* Cr3GaN in P-4m2, (100) surface, ending in CrGa over Cr2N: DFT-r2SCAN work function 4.32 eV
* D019 Co3Pt in P63/mmc, (0001) surface: DFT-r2SCAN work function 4.91 eV
* rhombohedral La3 O8 Pu1 Rb3 in R-3m: r²SCAN+U field gradient Vzz (Rb) -8.25 ×10²¹ V/m², field gradient's asymmetry (Rb) 0.16, quadrupole coupling size (Rb) 26.6 MHz, highest NQR line (Rb) 13.4 MHz, field gradient Vzz (La) 23.7 ×10²¹ V/m², field gradient's asymmetry (La) 0.26
* M'-LuTaO4, vacancy on the Lu sublattice: r²SCAN with HSE06 band edges (remark: further charges may be stable) zero phonon line (electron capture at charge -2) 4.18 eV, relaxation energy (electron capture at charge -2) 1.44 eV, mean phonon energy (electron capture at charge -2) 57 meV, lower bound on the Huang Rhys factor (electron capture at charge -2) 25.2, classical barrier to nonradiative capture (electron capture at charge -2) 1.30 eV, emission peak if radiative (electron capture at charge -2) 2.74 eV